## La2PdZrS5 in Cmc2_1, No. 36
r2SCAN results
main component Vzz of the EFG tensor at Zr: -7.04 ×10²¹ V/m²
Zr quadrupolar asymmetry parameter ηQ: 0.70
absolute value of the nuclear quadrupole coupling constant of zirconium: 30.0 MHz
maximum zirconium nuclear quadrupole resonance (NQR) frequency: 8.33 MHz

## CsPF6 in F-43m, No. 216
AFQMC on the volume (with the RPA's size correction) results
AFQMC atomic volume: 21.35 Å³ per atom
relative AFQMC correction to the equilibrium volume: -4.2 %

## SrRuIrB2 in I-4m2
r2SCAN results
ħω_p (intraband, unscreened): 3.71 eV
unscreened plasma energy (minimum over polarisation directions): 2.01 eV
lowest bulk plasmon energy: 14.09 eV
onset of interband transitions: 0.68 eV
solar-weighted absorptance of an optically thick sample: 64 %
VLT (10 nm film): 42 %

## TiTaRh5Pt in Pmm2, No. 25
optB86b-vdW results
remark: doubtful: it includes the strain energy of another functional's geometry
ΔEf: -0.68 eV atom⁻¹

## CaPdGa in Pnma, No. 62
r2SCAN results
ħω_p (intraband, unscreened): 4.29 eV
unscreened plasma energy (minimum over polarisation directions): 3.26 eV
lowest bulk plasmon energy: 6.45 eV
plasmonic quality factor −ε1/ε2 at 633 nm: 0.78
solar-weighted absorptance of an optically thick sample: 35 %
VLT (10 nm film): 38 %

## Y5Bi4S in I4/m, No. 87
r2SCAN+rVV10 results
shear modulus G: 40.3 GPa
elastic modulus: 100 GPa
Poisson's coefficient ν: 0.24
calculated density: 7.48 g/cm3
bulk modulus (K): 65.2 GPa
A^U: 1.1

## Fm-3m NdSb(100) on P42/mnm TiO2(100)
r2SCAN+rVV10 with HSE06 band edges results
remark: this method failed a lab check: a barrier's change between two metals on one substrate; 4f levels left out
electron barrier height: 0.473 eV
hole barrier height: 2.90 eV

## HfW2TiSi4 in Pm, No. 6
HSE06 results
remark: doubtful: it includes the strain energy of another functional's geometry
ΔEf: -0.41 eV atom⁻¹